{"compound": "rhombohedral HgMgNa2F6", "space_group": "R3", "system": "R3 ordering, 77% unlike pairs", "method": "PBEsol", "remark": "doubtful", "orientationally averaged effective hole mass (harmonic average) [m_e]": 5.141}